Calculated properties

YCmS3 in Cmcm by HSE06 => calculated lowest direct bandgap 2.07 eV, calculated band gap in the presence of spin-orbit coupling 1.64 eV
Li₈TaO₆ in P-1 by GW (G0W0@r2SCAN) => calculated lowest direct bandgap 2.53 eV, renormalisation factor Z at the valence-band maximum 0.76, quasiparticle renormalization factor Z at the CBM 0.78
Tl₂SnAs₂O₆ in P-3m1 by HSE06 => calculated lowest direct bandgap 3.44 eV, calculated band gap in the presence of spin-orbit coupling 3.27 eV, calculated Eg^dir (with SOC) 3.30 eV
RbPdHCl₆ in P-1 by r2SCAN+rVV10 => calculated lowest direct bandgap 1.38 eV
BiIrSbO₇ in P-1 by r2SCAN+rVV10 => calculated lowest direct bandgap 0.48 eV
ordered Hf₀.₇₅Zr₀.₂₅Se₂ in R-3m by HSE06 => calculated lowest direct bandgap 0.97 eV, calculated band gap in the presence of spin-orbit coupling 0.77 eV, calculated Eg^dir (with SOC) 0.77 eV
LaCuMgSe₃ in P2₁/m by HSE06 => calculated lowest direct bandgap 1.58 eV, calculated band gap in the presence of spin-orbit coupling 1.52 eV
Pb₂NbO₂(SeO₃)₂Cl in P2₁, with r2SCAN cell and atomic positions by QSGW with the vertex => calculated lowest direct bandgap 4.87 eV